Calculated properties

formula; space group; case; theory; remark; result
Ni2Sn5; I4/mmm; (105) surface; DFT (r2SCAN); -; ΔE_H* (r2SCAN) 0.03 eV
Na4MgTeO6; C2, #5; V(O), Wyckoff 4c, x = 0.23, y = 0.48, z = 0.3; hybrid DFT (HSE06); further charges may be stable; "trap level Et − Ev (2+/+) 2.05 eV; trap depth Ec − Et (2+/+) 2.55 eV; trap level Et − Ev (+/0) 2.48 eV; trap depth Ec − Et (+/0) 2.12 eV"